CeB$_{6}$ [Pm-3m] / r²SCAN / cell volume V (Z = 1) 70.28 Å³ / volume per atom 10.04 Å³
L12 AuCu$_{3}$ [Pm-3m] / PBE0 / cell volume V 53.56 Å³ / number of formula units Z 1